Calculated properties

rVV10 predicts that Zr4Se3Te5 in Pm has a cell volume V of 353.7 Å³ and a number of atoms in the cell of 12.